At the AM05 level, InPb in P4/mmm shows a unit cell volume of 56.77 Å³, a number of atoms in the cell of 2 and a volume per atom of 28.39 Å³.